According to r2SCAN+D3(BJ)-ATM, orthorhombic PAsO₄ (space group No. 63) has a cell volume V of 288.2 Å³, a number of formula units Z of 4 and a volume per atom of 12.01 Å³.
At the DFT-r2SCAN level, Ca2Ag5Au4 (space group Fmmm) shows a cell volume V (Z = 4) of 949.1 Å³.
According to DFT-r2SCAN, Ti5AuIn2 (space group I4/mmm) has a cell volume V (Z = 2) of 290.1 Å³ and a volume per atom of 18.13 Å³.
At the DFT-r2SCAN level, orthorhombic CuPd₁₄Rh (space group No. 38) shows a cell volume V (Z = 2) of 472.3 Å³.
According to PET-OMat-S (machine-learned potential), RhAl3 (space group Pm-3m) has a cell volume V (4 atoms) of 58.05 Å³ and a volume per atom of 14.51 Å³.
According to SCAN+rVV10, tetragonal ZnNa₂SiSe₄ (space group No. 82) has a cell volume V (16 atoms) of 397.6 Å³.
At the DFT-PBEsol level, cubic RhIrMo₆ (space group No. 200) shows a cell volume V (8 atoms) of 120.1 Å³ and a volume per atom of 15.01 Å³.
At the r2SCAN+rVV10 level, monoclinic V₃Sc₂Sb₄ (space group No. 8) shows a cell volume V (Z = 32) of 6310 Å³ and a volume per atom of 21.91 Å³.